1. SrLaCuRuO6 in Pc: r²SCAN shifted to the HSE06 gap refractive index at long wavelengths 2.56, electronic permittivity 6.57, refractive index at 589 nm 2.93, birefringence at long wavelengths 0.068, birefringence at 589 nm 0.260, onset of direct absorption at 1 per μm 2.42 eV
2. strontium zinc silicide (Sr2ZnSi3) in Fmmm: r²SCAN permittivity at 633 nm (ε1) 5.9, permittivity at 633 nm (ε2) 4.9
3. CuAl3P2Se2 in P-4m2, +2% biaxial strain in the (001) plane: r²SCAN (remark: doubtful) mean electronic relative permittivity 7.206, long-wavelength refractive index (mean over directions) 2.684
4. VFePd6 intermetallic in P4/mmm: r²SCAN mean Bader basin volume (V) 10.0 Å³, mean Bader basin volume (Fe) 10.9 Å³, mean Bader basin volume (Pd) 15.8 Å³
5. Ni3Sn2Sb in Cmcm, (100) surface, 5.9 Å film: HISS (remark: doubtful: it includes the strain energy of another functional's geometry) surface energy 1.32 J/m²
6. G-phase Ta6Fe16Si7: r²SCAN+DMFT at 600 K with a fixed double counting, paramagnetic paramagnet's gap by DMFT 0.0 eV, mass enhancement by DMFT 1.42, electronic heat capacity coefficient γ by DMFT, per formula unit 73.3 mJ/(mol K²), instantaneous local moment by DMFT 1.756 μB, lasting local moment by DMFT 0.38 μB
7. K2PuO2F4 in C2/m: r²SCAN formation energy -3.08 eV per atom
8. CdGa2Se3S in P1: r²SCAN+rVV10 formation energy -0.76 eV per atom
9. hafnium zirconium platinum antimonide (Hf3Zr3PtSb2) in P-62m: rMS-RPBEl density of states within about 0.2 eV of the Fermi level 0.607 states/eV per atom
10. NbRh6Ir2 in C2/m: r²SCAN unscreened plasma energy of free electrons 4.59 eV, least unscreened plasma energy over polarisations 4.02 eV, lowest plasmon 9.54 eV, plasmonic quality −ε1/ε2 at 633 nm 0.58, sunlight absorbed by an opaque piece 23 %, daylight through a 10 nm film 10 %
11. W2Mo5 intermetallic in I4/mmm: DFT-LDA (remark: doubtful) density of states within about 0.2 eV of the Fermi level 0.552 states/eV per atom
12. Zr2V3Fe intermetallic in R-3m: r²SCAN formation energy -0.05 eV per atom
13. dititanium carbide (Ti2C) in Pnma: r²SCAN plasma frequency 3.05 eV, rms Fermi velocity 2.66 ×10⁵ m/s, resistivity times mean free path 15.0 ×10⁻¹⁶ Ω m², lowest plasma frequency 2.53 eV, highest plasma frequency 3.84 eV, resistivity times mean free path along best axis 9.97 ×10⁻¹⁶ Ω m²
14. ZrZnGa2 intermetallic in P4/mmm, neutral Zn monovacancy, 32-atom host supercell: HSE density of states within about 0.4 eV of the Fermi level 0.216 states/eV per atom
15. rubidium zinc fluoride (Rb4Zn3F10) in I4/mmm: HSE calculated band gap 6.59 eV
16. trilayer nickelate La438: PBEsol+U strongest infrared line 273 cm-1, strongest infrared line's intensity 4296 km/mol, total infrared intensity 12238 km/mol, highest polar longitudinal frequency 578 cm-1
17. cesium rubidium manganese chloride (Cs2RbMnCl6) in I4/mmm: r²SCAN+SOC magnetic anisotropy constant 0.21 MJ/m³, magnetic anisotropy energy 0.42 meV per magnetic atom, spin magnetisation 0.15 T
18. Sr5OS4 in I4: r²SCAN+rVV10 electron mass (in the ab plane) 0.54 m_e, electron mass (along c) 0.44 m_e
19. hexagonal GaN(11-20) deposited on rhombohedral LaAlO3(01-12): r²SCAN+rVV10 shortest distance across 1.88 Å
20. Sc3AsTe2 in C2/m, (10-1) surface: r²SCAN (remark: on (10−1), N next to Sc, H to As and Sc) barrier to splitting adsorbed NH3 in r2SCAN 1.56 eV, barrier to splitting gaseous NH3 in r2SCAN 0.49 eV, transition-state energy for splitting NH3 in r2SCAN 0.489 eV
21. V3O3(PO4) in R3m: r²SCAN+U bulk modulus 157 GPa
22. TeSe in P4/nmm: r²SCAN+rVV10, for the best-conducting or the mean polarisation energy of the lowest plasmon for the best-conducting or the mean polarisation 4.18 eV
23. a-B23.2Al16.8O60: r²SCAN+rVV10 (remark: a learned potential made the glass) density 2.438 g/cm³, Young's modulus 74.865 GPa, mean coordination of the cations 3.662, mean bond length 1.595 Å, formation energy -2.785 eV/atom
24. CaLi4As2 in R-3m: DD-RSH-CAM calculated smallest direct gap 2.610 eV